According to r²SCAN+rVV10, C₄H₁₄N₃O₁₂S₂Tb (P-1) has a mean Bader charge (N) of 0.89 e, a mean Bader charge (H) of 0.18 e, a mean Bader charge (Tb) of 2.29 e, a mean Bader charge (C) of -0.20 e, a mean Bader charge (O) of -0.76 e and a mean Bader charge (S) of 1.25 e. According to r²SCAN+U+rVV10, CoFeBrCl4 (C2/m) has a mean spins with what they induce (Co) of 3 μB and a mean spins with what they induce (Fe) of 5 μB. According to DFT-HSE06, NiGaAl (F-43m) has a lowest optical phonon at the zone centre (negative if imaginary) of 208.2 cm⁻¹. According to DFT-HSE06, MgPb₅SSe₅ (P2/m) (ε_biax = +1.5% in the (001) plane) has a longest distance from S to its first shell of neighbours of 3.033 Å and a strain normal to the (001) plane of -1.437 %. According to r²SCAN+U shifted to the HSE06 gap, BaCrUO₆ (C2) has a refractive index at long wavelengths of 2.06, an electronic permittivity of 4.25, a refractive index at 589 nm of 2.16, a birefringence at long wavelengths of 0.251, a birefringence at 589 nm of 0.316 and an onset of direct absorption at 1 per μm of 2.60 eV. At the DFT-r2SCAN level, K₂ZnP₄O₁₂ (Cc) shows a strongest Raman line of 1157 cm-1, a strongest Raman line percent of area of 24, a strongest Raman line efficiency of 38 ×10⁻⁹ per cm per sr, a total Raman efficiency of 160 ×10⁻⁹ per cm per sr and a mean electronic permittivity of 2.44. At the r²SCAN+U level, CsVF₅ (C2/c) shows a field gradient Vzz (Cs) of 0.81 ×10²¹ V/m², a field gradient's asymmetry (Cs) of 0.93, a quadrupole coupling size (Cs) of 0.067 MHz, a highest NQR line (Cs) of 0.013 MHz, a field gradient Vzz (V) of -10.8 ×10²¹ V/m² and a field gradient's asymmetry (V) of 0.14. According to DFT-r2SCAN, 6H-SiC(0001) contacted by Be has an interface energy of 2.13 J/m². At the DFT-r2SCAN level, Li₂LaNpO₂Te₂ (P4mm) shows a cohesive energy of 5.08 eV/atom, a density of 6.66 g/cm³ and a formation energy with spin-orbit coupling of -2.340 eV/atom. According to r²SCAN+rVV10, ordered Hg₀.₈Cd₀.₂Se (P3m1) has a mean Bader charge (Hg) of 0.44 e, a mean Bader charge (Cd) of 0.81 e and a mean Bader charge (Se) of -0.51 e. According to DFT-HSE06, BaLa₂Hg₄ (Immm) has a volume of 31 Å³ per atom. According to r²SCAN+rVV10, RbAuPo (Pmma) has a field gradient Vzz (Rb) of 3.32 ×10²¹ V/m², a field gradient's asymmetry (Rb) of 0.52, a quadrupole coupling size (Rb) of 10.7 MHz, a highest NQR line (Rb) of 5.60 MHz, a field gradient Vzz (Po) of -82.8 ×10²¹ V/m² and a field gradient's asymmetry (Po) of 0.85. At the DFT-HSE06 level, TaNbP₂O₁₀ (Amm2) shows a theoretical smallest direct gap of 4.568 eV, a hole mass (harmonic mean over directions) of 1.998 m_e, a shear modulus (Hill average) of 42.28 GPa, a Young's modulus (Hill average) of 114.7 GPa, a Poisson's ratio (Hill average) of 0.357 and a longitudinal speed of sound in a polycrystal of 6.576 km/s. At the DFT-r2SCAN level, TaNb₄Ni₄P₄ (I4/m) shows a unscreened plasma energy of free electrons of 2.41 eV, a least unscreened plasma energy over polarisations of 2.33 eV, a lowest plasmon of 21.80 eV, a sunlight absorbed by an opaque piece of 44 %, a daylight through a 10 nm film of 21 % and a width of hyperbolic range of 0.00 eV. According to DFT-r2SCAN, TiV2Se4 (Fdd2) has a nearest neighbours (Ti–Se) of 2.46 Å and a nearest neighbours (V–Se) of 2.54 Å. At the SCAN+rVV10 level, the (010) face of FeAuSb₄ (P2₁/c) (12.8 Å thin film) shows a net magnetic moment of 0.1 μB per atom. At the r²SCAN+U level, La₄MnSi₃O₁₃ (P6₃) (at T = 600 K) shows a cubic forces at classical thermal displacements percent of harmonic of 20, a four phonon percent of heat carrying phonons scattering of 14 and a tunnelling percent of conductivity of 52.